According to r²SCAN, K2LiCoH6 (space group P-3m1) has an electron band mass of 1.10 m0.